At the HSE06+SOC level, BaAg2SnSe4 (I222, #23) shows a Seebeck coefficient S of the undoped material at 600 K of -98 uV/K and a Seebeck coefficient S of the undoped material at 900 K of -23 uV/K. According to r2SCAN+SOC, CuGePS (R3m, #160) (remark: The undoped crystal's own electrons and holes change the coefficient by 10 μV/K or more up to 10¹⁹ per cm³ at 300 K, up to 10²⁰ at 600 K and up to 10²⁰ at 900 K, and the second set's often at heavier doping and lower temperature too. Those values, of which some even have their sign reversed, hang on the gap, and on giving electrons and holes the same relaxation time. r2SCAN usually makes a gap too narrow. HSE06 gives these bands a gap of 0.63 eV) has an intrinsic Seebeck coefficient along the a axis at 300 K of -69 uV/K, an intrinsic Seebeck coefficient along the a axis at 600 K of -74 uV/K, an intrinsic Seebeck coefficient along the a axis at 900 K of -84 uV/K, a Seebeck tensor component S_cc at 300 K without doping of -123 uV/K, a Seebeck tensor component S_cc at 600 K without doping of -99 uV/K and a Seebeck tensor component S_cc at 900 K without doping of -85 uV/K. According to r2SCAN+SOC, Au3AsS3 (R3c) has an intrinsic Seebeck coefficient along the a axis at 900 K of -906 uV/K and a Seebeck tensor component S_cc at 900 K without doping of -946 uV/K. According to r2SCAN+SOC, PdSeO3 (palladium selenite) (P21/m, #11) (remark: The undoped crystal's own electrons and holes change the coefficient by 10 μV/K or more up to 10¹⁸ per cm³ at 900 K, and the second set's often at heavier doping and lower temperature too. Those values hang on the gap, and on giving electrons and holes the same relaxation time. r2SCAN usually makes a gap too narrow. HSE06 gives these bands a gap of 2.80 eV) has a S (undoped, highest-σ direction, 900 K) of 763 uV/K, a thermopower S at 900 K (undoped, direction of second-highest electrical conductivity) of -571 uV/K and a S (undoped, third-best conducting axis, 900 K) of -544 uV/K. At the r2SCAN+SOC level, BaPd(SO4)2 (C2/m, #12) (remark: The undoped crystal's own electrons and holes change the coefficient by 10 μV/K or more up to 10¹⁸ per cm³ at 900 K, and the second set's often at heavier doping and lower temperature too. Those values hang on the gap, and on giving electrons and holes the same relaxation time. r2SCAN usually makes a gap too narrow. HSE06 gives these bands a gap of 3.32 eV; The holes are so heavy that they may hop rather than move in bands, which the calculation assumes) shows a Seebeck coefficient S of the undoped material at 900 K of -496 uV/K. At the r2SCAN+SOC level, AlGeTe (R-3m, #166) (remark: The undoped crystal's own electrons and holes change the coefficient by 10 μV/K or more up to 10¹⁸ per cm³ at 900 K, and the second set's often at heavier doping and lower temperature too. Those values hang on the gap, and on giving electrons and holes the same relaxation time. r2SCAN usually makes a gap too narrow. HSE06 gives these bands a gap of 1.19 eV) shows an intrinsic Seebeck coefficient along the a axis at 600 K of -715 uV/K, an intrinsic Seebeck coefficient along the a axis at 900 K of -498 uV/K, a Seebeck tensor component S_cc at 600 K without doping of 580 uV/K and a Seebeck tensor component S_cc at 900 K without doping of 350 uV/K. At the r2SCAN+SOC level, Cu3POSe3 (Cm, #8) (remark: The undoped crystal's own electrons and holes change the coefficient by 10 μV/K or more up to 10¹⁸ per cm³ at 600 K and up to 10¹⁹ at 900 K, and the second set's often at heavier doping and lower temperature too. Those values, of which some even have their sign reversed, hang on the gap, and on giving electrons and holes the same relaxation time. r2SCAN usually makes a gap too narrow. HSE06 gives these bands a gap of 1.28 eV) shows a Seebeck coefficient S of the undoped material at 300 K of -373 uV/K, a Seebeck coefficient S of the undoped material at 600 K of -212 uV/K and a Seebeck coefficient S of the undoped material at 900 K of -158 uV/K. According to r2SCAN+SOC, LuAgSi (P-62m) (remark: The undoped crystal's own electrons and holes change the coefficient by 10 μV/K or more up to 10²¹ per cm³ at 300 K, up to 10²¹ at 600 K and up to 10²¹ at 900 K, and the second set's often at heavier doping and lower temperature too. Those values, of which some even have their sign reversed, hang on the overlap, and on giving electrons and holes the same relaxation time. r2SCAN can close a real gap. HSE06 gives these bands no gap) has a Seebeck coefficient S of the undoped material at 300 K of -12 uV/K, a Seebeck coefficient S of the undoped material at 600 K of -11 uV/K and a Seebeck coefficient S of the undoped material at 900 K of -3 uV/K. At the r2SCAN+SOC level, ZrPtGe (Pnma) (remark: The undoped crystal's own electrons and holes change the coefficient by 10 μV/K or more up to 10²⁰ per cm³ at 300 K, up to 10²¹ at 600 K and up to 10²¹ at 900 K, and the second set's often at heavier doping and lower temperature too. Those values, of which some even have their sign reversed, hang on the overlap, and on giving electrons and holes the same relaxation time. HSE06 gives these bands no gap) shows a Seebeck coefficient S of the undoped material at 300 K of -27 uV/K, a Seebeck coefficient S of the undoped material at 600 K of -21 uV/K and a Seebeck coefficient S of the undoped material at 900 K of -22 uV/K. According to HSE06+SOC, ZrGeTe4 (Cmc21) has a Seebeck tensor component S_cc at 300 K without doping of 272 uV/K, a Seebeck tensor component S_cc at 600 K without doping of 126 uV/K and a Seebeck tensor component S_cc at 900 K without doping of 70 uV/K. According to HSE06+SOC, Hf2Se3S3 (Pm, #6) has a S (undoped, highest-σ direction, 600 K) of 430 uV/K, a S (undoped, highest-σ direction, 900 K) of 303 uV/K, a thermopower S at 600 K (undoped, direction of second-highest electrical conductivity) of -779 uV/K, a thermopower S at 900 K (undoped, direction of second-highest electrical conductivity) of -637 uV/K, a S (undoped, third-best conducting axis, 600 K) of 125 uV/K and a S (undoped, third-best conducting axis, 900 K) of 164 uV/K. At the r2SCAN+SOC level, AsP3 (Cm, #8) (remark: The undoped crystal's own electrons and holes change the coefficient by 10 μV/K or more up to 10¹⁹ per cm³ at 300 K, up to 10²⁰ at 600 K and up to 10²⁰ at 900 K, and the second set's often at heavier doping and lower temperature too. Those values, of which some even have their sign reversed, hang on the gap, and on giving electrons and holes the same relaxation time. r2SCAN usually makes a gap too narrow. HSE06 gives these bands a gap of 0.55 eV) shows a S (undoped, third-best conducting axis, 300 K) of -410 uV/K, a S (undoped, third-best conducting axis, 600 K) of -299 uV/K and a S (undoped, third-best conducting axis, 900 K) of -253 uV/K. According to r2SCAN+SOC, NbGa3 (I4/mmm) (remark: The undoped crystal's own electrons and holes change the coefficient by 10 μV/K or more up to 10²¹ per cm³ at 300 K, up to 10²¹ at 600 K and up to 10²¹ at 900 K, and the second set's often at heavier doping and lower temperature too. Those values, of which some even have their sign reversed, hang on the overlap, and on giving electrons and holes the same relaxation time. HSE06 gives these bands no gap) has a Seebeck coefficient S of the undoped material at 300 K of -4 uV/K, a Seebeck coefficient S of the undoped material at 600 K of 3 uV/K and a Seebeck coefficient S of the undoped material at 900 K of 7 uV/K. According to r2SCAN+SOC, AgCuCdSnSe4 (I-4, #82) (remark: The undoped crystal's own electrons and holes change the coefficient by 10 μV/K or more up to 10¹⁹ per cm³ at 300 K, up to 10²⁰ at 600 K and up to 10²⁰ at 900 K, and the second set's often at heavier doping and lower temperature too. Those values, of which some even have their sign reversed, hang on the gap, and on giving electrons and holes the same relaxation time. r2SCAN usually makes a gap too narrow. HSE06 gives these bands a gap of 0.56 eV) has an intrinsic Seebeck coefficient along the a axis at 300 K of -76 uV/K, an intrinsic Seebeck coefficient along the a axis at 600 K of -66 uV/K, an intrinsic Seebeck coefficient along the a axis at 900 K of -70 uV/K, a Seebeck tensor component S_cc at 300 K without doping of -68 uV/K, a Seebeck tensor component S_cc at 600 K without doping of -57 uV/K and a Seebeck tensor component S_cc at 900 K without doping of -45 uV/K. According to HSE06+SOC, ZnInF3 (Cmcm, #63) has an intrinsic Seebeck coefficient along the a axis at 600 K of 9 uV/K, an intrinsic Seebeck coefficient along the a axis at 900 K of -13 uV/K, an intrinsic Seebeck coefficient along the b axis at 600 K of 30 uV/K, an intrinsic Seebeck coefficient along the b axis at 900 K of 31 uV/K, a Seebeck tensor component S_cc at 600 K without doping of -27 uV/K and a Seebeck tensor component S_cc at 900 K without doping of -20 uV/K. According to r2SCAN+SOC, SrGaSbO (P63mc, #186) has a Seebeck coefficient S of the undoped material at 900 K of -55 uV/K. At the HSE06+SOC level, Ba2Ca2Bi2Se (I4/mmm, #139) shows an intrinsic Seebeck coefficient along the a axis at 300 K of 16 uV/K, a Seebeck tensor component S_cc at 600 K without doping of 301 uV/K and a Seebeck tensor component S_cc at 900 K without doping of 262 uV/K. According to r2SCAN+SOC, NaSi (C2/c) has a S (undoped, highest-σ direction, 900 K) of 230 uV/K, a thermopower S at 900 K (undoped, direction of second-highest electrical conductivity) of -915 uV/K and a S (undoped, third-best conducting axis, 900 K) of -615 uV/K. At the HSE06+SOC level, InAlTe2 (I4/mcm, #140) shows a Seebeck coefficient S of the undoped material at 300 K of 99 uV/K, a Seebeck coefficient S of the undoped material at 600 K of 56 uV/K and a Seebeck coefficient S of the undoped material at 900 K of 26 uV/K. At the r2SCAN+SOC level, CuP2 (copper diphosphide) (P21/c, #14) (remark: The undoped crystal's own electrons and holes change the coefficient by 10 μV/K or more up to 10¹⁸ per cm³ at 900 K, and the second set's often at heavier doping and lower temperature too. Those values hang on the gap, and on giving electrons and holes the same relaxation time. r2SCAN usually makes a gap too narrow. HSE06 gives these bands a gap of 1.52 eV) shows a S (undoped, highest-σ direction, 600 K) of 222 uV/K, a S (undoped, highest-σ direction, 900 K) of 190 uV/K, a thermopower S at 600 K (undoped, direction of second-highest electrical conductivity) of 278 uV/K, a thermopower S at 900 K (undoped, direction of second-highest electrical conductivity) of 149 uV/K, a S (undoped, third-best conducting axis, 600 K) of -76 uV/K and a S (undoped, third-best conducting axis, 900 K) of -75 uV/K. At the r2SCAN+SOC level, Ca3InP3 (Pnma, #62) shows an intrinsic Seebeck coefficient along the a axis at 600 K of -426 uV/K, an intrinsic Seebeck coefficient along the a axis at 900 K of -383 uV/K, an intrinsic Seebeck coefficient along the b axis at 600 K of -551 uV/K, an intrinsic Seebeck coefficient along the b axis at 900 K of -462 uV/K, a Seebeck tensor component S_cc at 600 K without doping of 551 uV/K and a Seebeck tensor component S_cc at 900 K without doping of 394 uV/K. At the HSE06 level, half-Heusler ErNiSb (F-43m) shows a Seebeck coefficient S of the undoped material at 300 K of 228 uV/K, a Seebeck coefficient S of the undoped material at 600 K of 101 uV/K and a Seebeck coefficient S of the undoped material at 900 K of 56 uV/K. At the HSE06+SOC level, Hg5Te4Se (R3m) shows a Seebeck coefficient S of the undoped material at 300 K of -14 uV/K, a Seebeck coefficient S of the undoped material at 600 K of -45 uV/K and a Seebeck coefficient S of the undoped material at 900 K of -44 uV/K. At the r2SCAN+SOC level, BaCdGe (P63/mmc, #194) (remark: The undoped crystal's own electrons and holes change the coefficient by 10 μV/K or more up to 10²⁰ per cm³ at 300 K, up to 10²⁰ at 600 K and up to 10²⁰ at 900 K, and the second set's often at heavier doping and lower temperature too. Those values, of which some even have their sign reversed, hang on the overlap, and on giving electrons and holes the same relaxation time. r2SCAN can close a real gap. HSE06 gives these bands no gap) shows an intrinsic Seebeck coefficient along the a axis at 300 K of -4 uV/K, an intrinsic Seebeck coefficient along the a axis at 600 K of 3 uV/K, an intrinsic Seebeck coefficient along the a axis at 900 K of 7 uV/K, a Seebeck tensor component S_cc at 300 K without doping of -42 uV/K, a Seebeck tensor component S_cc at 600 K without doping of -61 uV/K and a Seebeck tensor component S_cc at 900 K without doping of -73 uV/K.